Calculated properties

* tetragonal Ge1 Ni1 V2 (P4/mmm, no. 123): r2SCAN+SOC magneto-crystalline anisotropy energy density K_MCA 0.23 MJ/m³, magnetocrystalline anisotropy energy 0.037 meV per magnetic atom
* tetragonal Br5 In3 Mn1 (I4/mcm, no. 140): r2SCAN+SOC magneto-crystalline anisotropy energy density K_MCA -0.047 MJ/m³, magnetocrystalline anisotropy energy -0.081 meV per magnetic atom
* orthorhombic Cr1 Mg1 S4 Sc1 (Imma, no. 74): r2SCAN+SOC magneto-crystalline anisotropy energy density K_MCA 0.015 MJ/m³, magnetocrystalline anisotropy energy 0.013 meV per magnetic atom
* orthorhombic I8 Mn1 Na5 (Cmmm, no. 65): r2SCAN+SOC magneto-crystalline anisotropy energy density K_MCA 1.02 MJ/m³, magnetocrystalline anisotropy energy 3.2 meV per magnetic atom, spin contribution to the magnetization 0.09 T
* monoclinic Co1 Li2 O3 (C2/m, no. 12): r2SCAN+SOC magneto-crystalline anisotropy energy density K_MCA 0.78 MJ/m³, magnetocrystalline anisotropy energy 0.23 meV per magnetic atom
* BiMnSbO6 (P-31c): r2SCAN+SOC magneto-crystalline anisotropy energy density K_MCA 0.035 MJ/m³, magnetocrystalline anisotropy energy 0.025 meV per magnetic atom
* monoclinic Fe2 O4 Sr1 (P21/c, no. 14): r2SCAN+SOC magneto-crystalline anisotropy energy density K_MCA 0.071 MJ/m³, magnetocrystalline anisotropy energy 0.022 meV per magnetic atom
* tetragonal Fe1 Mn1 Ta6 (I4/mmm, no. 139): r2SCAN+SOC magneto-crystalline anisotropy energy density K_MCA -0.90 MJ/m³, magnetocrystalline anisotropy energy -0.37 meV per magnetic atom
* tetragonal ordered Fe3Ge0.5Si0.5 (P4/mmm, no. 123): r2SCAN+SOC magneto-crystalline anisotropy energy density K_MCA 0.031 MJ/m³, magnetocrystalline anisotropy energy 0.0031 meV per magnetic atom, spin contribution to the magnetization 1.88 T
* Fe2Pd3Pt3 (Pmmm): r2SCAN+SOC magneto-crystalline anisotropy energy density K_MCA 1.12 MJ/m³, magnetic hardness parameter κ 1.26, theoretical limit of the magnetic energy product (BH)_max 176 kJ/m³, spin contribution to the magnetization 0.94 T
* KFe(CO3)2 (R-3): r2SCAN+SOC magneto-crystalline anisotropy energy density K_MCA 0.022 MJ/m³
* YScFe4B4 (P4/mmm): r2SCAN+SOC magneto-crystalline anisotropy energy density K_MCA 1.57 MJ/m³, magnetocrystalline anisotropy energy 0.27 meV per magnetic atom